DFT results

When Al2BaSe2S2 [Cccm, no. 66] is calculated with r²SCAN+rVV10, the per-axis rms displacement of Ba atoms from equilibrium at 0 K is 0.042 Å, the per-axis rms displacement of Al atoms from equilibrium at 0 K is 0.053 Å, the per-axis rms displacement of Se atoms from equilibrium at 0 K is 0.045 Å and the per-axis rms displacement of S atoms from equilibrium at 0 K is 0.055 Å. When half-Heusler IrZrAs is calculated with r²SCAN, the per-axis rms displacement of Zr atoms from equilibrium at 0 K is 0.032 Å, the per-axis rms displacement of Ir atoms from equilibrium at 0 K is 0.029 Å and the per-axis rms displacement of As atoms from equilibrium at 0 K is 0.037 Å. We ran r²SCAN on monoclinic W3Gd2O12 and found that its per-axis rms displacement of Gd atoms from equilibrium at 0 K is 0.031 Å, its per-axis rms displacement of W atoms from equilibrium at 0 K is 0.030 Å and its per-axis rms displacement of O atoms from equilibrium at 0 K is 0.059 Å. We ran r²SCAN+rVV10 on KCsSiSeS2 [C2/m, no. 12] and found that its per-axis rms displacement of Cs atoms from equilibrium at 0 K is 0.051 Å, its per-axis rms displacement of K atoms from equilibrium at 0 K is 0.070 Å, its per-axis rms displacement of Si atoms from equilibrium at 0 K is 0.053 Å, its per-axis rms displacement of Se atoms from equilibrium at 0 K is 0.054 Å and its per-axis rms displacement of S atoms from equilibrium at 0 K is 0.061 Å. When SrZnS2O8 [R-3, no. 148] is calculated with r²SCAN, the per-axis rms displacement of Sr atoms from equilibrium at 0 K is 0.046 Å, the per-axis rms displacement of Zn atoms from equilibrium at 0 K is 0.044 Å, the per-axis rms displacement of S atoms from equilibrium at 0 K is 0.041 Å and the per-axis rms displacement of O atoms from equilibrium at 0 K is 0.060 Å. We ran r²SCAN+U on CuFeAsO6 [C2/c] and found that its per-axis rms displacement of Cu atoms from equilibrium at 0 K is 0.042 Å, its per-axis rms displacement of Fe atoms from equilibrium at 0 K is 0.035 Å, its per-axis rms displacement of As atoms from equilibrium at 0 K is 0.033 Å and its per-axis rms displacement of O atoms from equilibrium at 0 K is 0.052 Å. We ran r²SCAN+U on LaMnSbO6 [P312] and found that its per-axis rms displacement of La atoms from equilibrium at 0 K is 0.035 Å, its per-axis rms displacement of Mn atoms from equilibrium at 0 K is 0.035 Å, its per-axis rms displacement of Sb atoms from equilibrium at 0 K is 0.030 Å and its per-axis rms displacement of O atoms from equilibrium at 0 K is 0.056 Å. We ran r²SCAN on Y6RhO12 [R-3] and found that its per-axis rms displacement of Y atoms from equilibrium at 0 K is 0.035 Å, its per-axis rms displacement of Rh atoms from equilibrium at 0 K is 0.030 Å and its per-axis rms displacement of O atoms from equilibrium at 0 K is 0.056 Å. We ran r²SCAN+rVV10 on Sr3Ga2Sb4 [C2/c] and found that its per-axis rms displacement of Sr atoms from equilibrium at 0 K is 0.048 Å, its per-axis rms displacement of Ga atoms from equilibrium at 0 K is 0.047 Å and its per-axis rms displacement of Sb atoms from equilibrium at 0 K is 0.041 Å. When AlGaZnTe4 [I-4, no. 82] is calculated with r²SCAN+rVV10, the per-axis rms displacement of Zn atoms from equilibrium at 0 K is 0.050 Å, the per-axis rms displacement of Ga atoms from equilibrium at 0 K is 0.046 Å, the per-axis rms displacement of Al atoms from equilibrium at 0 K is 0.054 Å and the per-axis rms displacement of Te atoms from equilibrium at 0 K is 0.041 Å. When SrSbO2Cl [Cmcm, no. 63] is calculated with r²SCAN, the per-axis rms displacement of Sr atoms from equilibrium at 0 K is 0.042 Å, the per-axis rms displacement of Sb atoms from equilibrium at 0 K is 0.035 Å, the per-axis rms displacement of O atoms from equilibrium at 0 K is 0.057 Å and the per-axis rms displacement of Cl atoms from equilibrium at 0 K is 0.062 Å. When OsTb6I10 [P-1, no. 2] is calculated with r²SCAN+rVV10, the per-axis rms displacement of Tb atoms from equilibrium at 0 K is 0.037 Å, the per-axis rms displacement of Os atoms from equilibrium at 0 K is 0.030 Å and the per-axis rms displacement of I atoms from equilibrium at 0 K is 0.046 Å.